Crystal & Method & Unit cell volume [Å³] & Number of atoms in the cell \\
\hline
C15 Cu$_2$Mg & vdW-DF-cx & 340.1 & 24 \\